Within r²SCAN, AuPt5Si (space group P4/mmm) is found to have a plasma frequency of 6.46 eV, a rms Fermi velocity of 6.13 ×10⁵ m/s, a resistivity times mean free path of 8.19 ×10⁻¹⁶ Ω m², a lowest plasma frequency of 5.44 eV, a highest plasma frequency of 6.92 eV and a resistivity times mean free path along best axis of 7.48 ×10⁻¹⁶ Ω m². Cu2Ba5 (space group C2/c) was studied in r²SCAN, where its plasma frequency equals 1.52 eV, its rms Fermi velocity equals 2.03 ×10⁵ m/s, its resistivity times mean free path equals 46.7 ×10⁻¹⁶ Ω m², its lowest plasma frequency equals 1.42 eV, its highest plasma frequency equals 1.65 eV and its resistivity times mean free path along best axis equals 40.3 ×10⁻¹⁶ Ω m². Within r²SCAN, CaPt2Si (space group Pnma) is found to have a plasma frequency of 3.77 eV, a rms Fermi velocity of 5.72 ×10⁵ m/s, a resistivity times mean free path of 20.4 ×10⁻¹⁶ Ω m², a lowest plasma frequency of 3.26 eV, a highest plasma frequency of 4.30 eV and a resistivity times mean free path along best axis of 16.2 ×10⁻¹⁶ Ω m². Within r²SCAN, RuV2Zr2 (space group I4/mmm) is found to have a plasma frequency of 1.88 eV, a rms Fermi velocity of 1.94 ×10⁵ m/s, a resistivity times mean free path of 30.5 ×10⁻¹⁶ Ω m², a lowest plasma frequency of 1.82 eV, a highest plasma frequency of 1.90 eV and a resistivity times mean free path along best axis of 29.3 ×10⁻¹⁶ Ω m². Within r²SCAN, NbV3Mo6 (space group P-1) is found to have a plasma frequency of 5.64 eV, a rms Fermi velocity of 5.68 ×10⁵ m/s, a resistivity times mean free path of 9.56 ×10⁻¹⁶ Ω m², a lowest plasma frequency of 4.88 eV, a highest plasma frequency of 6.85 eV and a resistivity times mean free path along best axis of 6.67 ×10⁻¹⁶ Ω m². BiAu6Ag5 (space group Immm) was studied in r²SCAN, where its plasma frequency equals 5.36 eV, its rms Fermi velocity equals 8.44 ×10⁵ m/s, its resistivity times mean free path equals 15.4 ×10⁻¹⁶ Ω m², its lowest plasma frequency equals 5.25 eV, its highest plasma frequency equals 5.52 eV and its resistivity times mean free path along best axis equals 14.6 ×10⁻¹⁶ Ω m². Ni4Ti2ZrAs4 (space group Pm) was studied in r²SCAN, where its plasma frequency equals 1.19 eV, its rms Fermi velocity equals 1.99 ×10⁵ m/s, its resistivity times mean free path equals 74.3 ×10⁻¹⁶ Ω m², its lowest plasma frequency equals 1.04 eV, its highest plasma frequency equals 1.32 eV and its resistivity times mean free path along best axis equals 62.7 ×10⁻¹⁶ Ω m². Sn4Ir3NiLa2 (space group P-4m2) was studied in r²SCAN, where its plasma frequency equals 3.60 eV, its rms Fermi velocity equals 4.47 ×10⁵ m/s, its resistivity times mean free path equals 18.2 ×10⁻¹⁶ Ω m², its lowest plasma frequency equals 1.94 eV, its highest plasma frequency equals 4.19 eV and its resistivity times mean free path along best axis equals 13.6 ×10⁻¹⁶ Ω m². Within r²SCAN, SnNi2Sc6 (space group Immm) is found to have a plasma frequency of 1.11 eV, a rms Fermi velocity of 1.59 ×10⁵ m/s, a resistivity times mean free path of 70.3 ×10⁻¹⁶ Ω m², a lowest plasma frequency of 1.08 eV, a highest plasma frequency of 1.14 eV and a resistivity times mean free path along best axis of 63.3 ×10⁻¹⁶ Ω m². NiYbGe (space group Pnma) was studied in r²SCAN, where its plasma frequency equals 2.93 eV, its rms Fermi velocity equals 2.28 ×10⁵ m/s, its resistivity times mean free path equals 14.3 ×10⁻¹⁶ Ω m², its lowest plasma frequency equals 2.20 eV, its highest plasma frequency equals 3.54 eV and its resistivity times mean free path along best axis equals 9.79 ×10⁻¹⁶ Ω m². Within r2SCAN+rVV10, Sb2F13 (space group P-1) is found to have a plasma frequency of 0.48 eV, a rms Fermi velocity of 0.48 ×10⁵ m/s, a resistivity times mean free path of 113 ×10⁻¹⁶ Ω m², a lowest plasma frequency of 0.21 eV, a highest plasma frequency of 0.62 eV and a resistivity times mean free path along best axis of 71.5 ×10⁻¹⁶ Ω m². La2Ni2Zn3Al (space group Cm) was studied in r²SCAN, where its plasma frequency equals 3.18 eV, its rms Fermi velocity equals 4.38 ×10⁵ m/s, its resistivity times mean free path equals 22.7 ×10⁻¹⁶ Ω m², its lowest plasma frequency equals 2.50 eV, its highest plasma frequency equals 3.70 eV and its resistivity times mean free path along best axis equals 17.6 ×10⁻¹⁶ Ω m². La3Ni2Ag2Si4 (space group Immm) was studied in r²SCAN, where its plasma frequency equals 3.27 eV, its rms Fermi velocity equals 3.53 ×10⁵ m/s, its resistivity times mean free path equals 17.8 ×10⁻¹⁶ Ω m², its lowest plasma frequency equals 2.44 eV, its highest plasma frequency equals 3.65 eV and its resistivity times mean free path along best axis equals 13.7 ×10⁻¹⁶ Ω m². Within r²SCAN, LaPdAs (space group P-6m2) is found to have a plasma frequency of 2.01 eV, a rms Fermi velocity of 3.45 ×10⁵ m/s, a resistivity times mean free path of 51.7 ×10⁻¹⁶ Ω m², a lowest plasma frequency of 1.66 eV, a highest plasma frequency of 2.17 eV and a resistivity times mean free path along best axis of 48.5 ×10⁻¹⁶ Ω m². Pt8SiB2 (space group C2/m) was studied in r²SCAN, where its plasma frequency equals 5.04 eV, its rms Fermi velocity equals 6.38 ×10⁵ m/s, its resistivity times mean free path equals 13.1 ×10⁻¹⁶ Ω m², its lowest plasma frequency equals 4.26 eV, its highest plasma frequency equals 5.51 eV and its resistivity times mean free path along best axis equals 11.0 ×10⁻¹⁶ Ω m². Mg4Pd2Ga3 (space group C2/m) was studied in r²SCAN, where its plasma frequency equals 5.20 eV, its rms Fermi velocity equals 8.34 ×10⁵ m/s, its resistivity times mean free path equals 16.1 ×10⁻¹⁶ Ω m², its lowest plasma frequency equals 4.37 eV, its highest plasma frequency equals 5.79 eV and its resistivity times mean free path along best axis equals 13.7 ×10⁻¹⁶ Ω m².